a-SiO$_2$/largely crystalline HfO$_2$ with a dipole layer of mixed oxide, 50% In plus 50% Sr
functional: r2SCAN
remark: a learned potential made the glass
shift in threshold voltage: -0.814 V
increase in total thickness (Δd): 2.418 Å
excess energy per cation over the crystalline oxide: -0.475 eV